First-principles data

According to HSE, a cadmium-for-tantalum substitution (Cd_{Ta}) (site 1 of 2) in 6R-TaSe₂ (substitution level 1/8) (remark: doubtful: it includes the strain energy of another functional's geometry) has a substitution energy E_sub of 2.60 eV.
At the r²SCAN+rVV10 shifted to the HSE06 gap level, C₁₄H₁₂MnN₆O₆ (space group P2₁/c, #14) shows a static refractive index n(0) of 1.81, an electronic dielectric constant of 3.28, a 589 nm refractive index of 1.86, a birefringence Δn at long wavelengths of 0.287, a Δn at 589 nm of 0.317 and an Abbe number of 21.
According to r²SCAN + spin-orbit coupling, CaCoBN (space group P4/nmm, #129) has an orbital moment per Co atom (M ∥ c) of 0.068 Bohr magnetons and a Co orbital moment for magnetization along the a axis of 0.047 Bohr magnetons.
According to r²SCAN, PtZnGe (space group F4̄3m, #216) has a real part ε1 of the complex permittivity for 633 nm light of -13 and an imaginary permittivity ε″ at 633 nm of 5.5.
At the r²SCAN level, the VRh₂Zn (001) surface (space group Pmmm, #47) (Rh-terminated, with Rh and 2 V beneath and, on the other side, terminated by 2 Zn, with Rh beneath) shows a mean surface excess energy per unit area of 1.95 J/m2 and an isotropic part of the mean tensile surface stress of 2.5 N/m.
At the r²SCAN+rVV10 shifted to the HSE06 gap level, Ba₆AsP₂N (space group P2₁/c, #14) shows a static refractive index n(0) of 2.78, an electronic dielectric constant of 7.71, a 589 nm refractive index of 3.58, a birefringence Δn at long wavelengths of 0.082, a Δn at 589 nm of 0.278 and a direct optical absorption onset E_onset at 1 μm⁻¹ of 1.59 eV.
At the r²SCAN level, C15 NbCo₂ (space group Fd3̄m, #227) shows a dω/dP of the highest-frequency phonon of 3.4 cm-1/GPa, a γi of the highest-frequency mode of 1.96, a smallest Gruneisen parameter of phonon modes at 50 cm-1 and above of 0.4 and a bulk modulus of elasticity of 211 GPa.
According to r²SCAN + spin-orbit coupling, CaZrSi₂O₇ (space group C2, #5) has a spin-orbit-induced spin splitting in the valence band of 0.00 meV and a magnitude of the conduction-band spin splitting of 0.00 meV.
At the r²SCAN+rVV10 level, La4GeSe3 (space group I4/mmm) shows a bulk modulus of 71 GPa.
At the r²SCAN + spin-orbit coupling level, Zr₃MnAl₃Ge₂ (space group P6̄2m, #189) shows a magnetic anisotropy constant K of 0.054 MJ/m³ and an E_MAE of 0.052 meV per magnetic atom.
At the r²SCAN with HSE06 band edges level, CaMgGe (space group Pnma, #62) shows a p-type limit of EF − EV of -1.15 eV and an n-type doping limit below the CBM of -0.53 eV.
At the r²SCAN level, CaPd₂P (space group Pnma, #62) shows a per-atom electron population of the occupied Pd(4d) states of 9.4, a palladium 4d band centre (filled states only, Fermi level at zero) of -3.34 eV, a per-atom electron population of the occupied P(3p) states of 4.0 and a phosphorus 3p band centre (filled states only, Fermi level at zero) of -4.17 eV.
According to r²SCAN, Li4TmY3Se8 (space group R-3m) has an energy above the ground-state hull of 1 meV per atom and a density of 4.94 g/cm3.
At the r²SCAN level, LaScMgZn (space group P4mm, #99) shows a C11 of 63.1 GPa, a C12 of 38.6 GPa, a C13 of 41.0 GPa, a C33 of 63.4 GPa, a C44 of 37.2 GPa and a C66 of 44.0 GPa.
According to HSE, Ta₂Ti₃C₅ (space group R3̄m, #166) has a N(E) within ~0.4 eV of EF of 0.201 states/eV per atom.
According to r²SCAN+rVV10, Ni₂PdSe₆ (space group C2/m, #12) has a plasma frequency of 3.92 eV, a root-mean-square Fermi velocity of 5.14 ×10⁵ m/s, a resistivity–mean free path product (ρλ) of 17.6 ×10⁻¹⁶ Ω m², a lowest plasma frequency ωp of 3.66 eV, a maximum plasma energy ħω_p of 4.13 eV and a resistivity × MFP along the best axis of 16.5 ×10⁻¹⁶ Ω m².
According to r²SCAN, NbNiSn (space group P6₃/mmc, #194) has a magnitude of CQ(Ni) of 15.7 MHz, a position of the highest-frequency peak in the nickel NQR spectrum of 7.87 MHz, a principal component of the electric field gradient at the tin site of 13.1 ×10²¹ V/m² and an asymmetry parameter of the electric field gradient at Sn of 0.00.
At the r²SCAN level, Y3Si (space group Pnma) shows an average atomic basin volume of yttrium from Bader analysis of 25.0 Å3 and an average atomic basin volume of silicon from Bader analysis of 37.2 Å3.
According to r²SCAN, ThNi₂Sn₂ (space group P4/nmm, #129) has a DOS at EF with SOC of 0.45 per eV per atom.
At the r²SCAN level, Hf₄AuInN₂ (space group P6̄m2, #187) shows a mean atomic volume of 16.3 Å³ per atom.
According to SevenNet-l3i5 (machine-learned potential), BaLi₂SiTe₃Se (space group Cm, #8) has a lowest zone-centre optic mode frequency (negative when imaginary) of 38.83 cm⁻¹.
In the lab, CdSe2O5 (phase not stated) shows a formation enthalpy of -827.7 kJ/mol (298 K, approximate, derived from dissolution enthalpy, acid solution calorimetry). According to r²SCAN, CdSe₂O₅ (space group C2/c, #15) has a formation energy from the elements of -0.97 eV atom⁻¹.
According to r²SCAN+U+rVV10, K₃Mn₂GeCl₉ (space group P3̄m1, #164) has an electron DOS effective mass of 0.64 m0, a 300 K effective density of conduction-band states NC of 1.3e+19 per cm³, an energy difference from the first conduction band to the next with the same spin of 0.53 eV, an effective hole mass of 1.3 m0, a mh* (DOS) of 2.1 m0 and an effective density of states for holes at T = 300 K of 7.5e+19 per cm³.
At the HSE level, the Ni₂Cu (001) surface (space group I4₁/amd, #141) (20.9 Å thick) (remark: doubtful: it includes the strain energy of another functional's geometry) shows a surface energy of -0.38 J/m2.